Calculated properties

compound, symmetry, case, method, remark, result
La2O2Te, I4/mmm, "O 1s core level, reference: IrO2, in space group 136", r2SCAN meta-GGA, -, E_B referred to the valence-band maximum (VBM) 528.98 eV; ΔBE -1.02 eV; initial-state BE shift -2.12 eV; final-state screening contribution to the chemical shift 1.10 eV
SRO, Cm, -, r2SCAN meta-GGA, -, hole eff. mass (b direction) 0.95 m0; valence-band hole effective mass at an angle of 11° to the reciprocal axis c* 3.6 m0; effective mass of holes at 11° to the a-axis 5.1 m0
chalcopyrite Ga2AsP, I-42d, -, r2SCAN meta-GGA, -, centre wavenumber of the strongest Raman band 264 1/cm; strongest Raman peak area as % of total spectral area 25; Raman scattering efficiency of the most intense mode 610 ×10⁻⁹ per cm per sr; Raman efficiency summed over all modes 2400 ×10⁻⁹ per cm per sr; isotropic average of the electronic dielectric tensor 10.34
RhAl3, Pmmn, -, WC, doubtful: it includes the strain energy of another functional's geometry, E − E(P63/mmc) 67.84 meV atom⁻¹